Simulation summary

DFT-r2SCAN gives Sr3Pd4Sn2As2 in P-3m1 an energy above hull of 95 meV/atom, a cohesive energy of 3.93 eV/atom, a states at Fermi level of 0.26 per eV per atom, an unenhanced Sommerfeld coefficient of 6.8 mJ/(mol K²), a density of 6.65 g/cm³ and a formation energy with spin-orbit coupling of -0.831 eV/atom.

DFT-r2SCAN predicts that Fr2RaZn3F12 in R-3m has an energy above hull of 0.0 meV/atom, a states at Fermi level of 0.23 per eV per atom, an unenhanced Sommerfeld coefficient of 9.7 mJ/(mol K²), a density of 5.96 g/cm³ and a formation energy with spin-orbit coupling of -2.686 eV/atom.

DFT-r2SCAN predicts that BaIr2As2 in I4/mmm has an energy above hull of 0.0 meV/atom, a cohesive energy of 5.16 eV/atom, a states at Fermi level of 0.54 per eV per atom, an unenhanced Sommerfeld coefficient of 6.35 mJ/(mol K²), a density of 10.37 g/cm³ and a formation energy with spin-orbit coupling of -0.734 eV/atom.

r²SCAN+rVV10 predicts that Rb2KPa3S8 in R3m has an energy above hull of 103 meV/atom, a cohesive energy of 5.15 eV/atom, a states at Fermi level of 0.22 per eV per atom, an unenhanced Sommerfeld coefficient of 7.3 mJ/(mol K²), a density of 4.22 g/cm³ and a formation energy with spin-orbit coupling of -1.744 eV/atom.